Calculated properties

GaP (P63/mmc) by optB88-vdW => unit-cell volume 101.4 Å³, number of atoms in the cell 4
orthorhombic Dy5Ru2Te2 (Cmce, no. 64) by r2SCAN+rVV10 => unit-cell volume (36 atoms) 918.7 Å³, volume per atom 25.52 Å³